Calculated properties

At the GGA-PBEsol level, ZrTiN2O in C2/m shows a unit cell volume (20 atoms) of 239.4 Å³.